r2SCAN+rVV10 run on C4H4N8 (space group No. 14) finished: electron effective mass mn* (density of states) = 2.8 mₑ, NC (300 K) = 1.2e+20 per cm³, energy distance from the lowest conduction band to the next = 0.17 eV, valence-band hole effective mass = 3.8 mₑ, density-of-states mass md* for holes = 6.9 mₑ, effective density of states in the valence band at 300 K = 4.6e+20 per cm³
r2SCAN + SOC run on Bi2Ge3Se6 (space group No. 160), holes in the valence band (remark: The undoped crystal's own electrons and holes change the coefficient by 10 μV/K or more up to 10²⁰ per cm³ at 300 K, up to 10²¹ at 600 K and up to 10²¹ at 900 K, and the second set's often at heavier doping and lower temperature too. Those values, of which some even have their sign reversed, hang on the overlap, and on giving electrons and holes the same relaxation time. r2SCAN can close a real gap. HSE06 gives these bands no gap) finished: Seebeck coefficient at 300 K and a carrier concentration of 1e+18 cm⁻³ = -2 uV/K, Seebeck coefficient at 300 K and a carrier concentration of 1e+19 cm⁻³ = -2 uV/K, Seebeck coefficient at 300 K and a carrier concentration of 1e+21 cm⁻³ = 2 uV/K
hybrid DFT (HSE06) run on PdNb2O6 (space group No. 15) finished: calculated band gap = 2.62 eV
r2SCAN+rVV10 with HSE06 band edges run on ZnIn2TeSe3 (space group No. 1), Ni_{Zn} center, growth conditions most conducive to defect formation finished: formation energy (EF = Eg/2) = 0.59 eV